Simulation summary

Sr5Bi3O in I4/mcm by r2SCAN+rVV10 -> E_f -1.56 eV/atom